{"compound": "Sb₆Te₁₃", "space_group": "R-3m", "system": "element: Te", "method": "r2SCAN, initial state alone", "average tellurium 3d5/2 XPS binding energy (initial-state estimate) [eV]": 572.22, "maximum Te 3d5/2 BE difference between sites (initial-state estimate) [eV]": 1.69}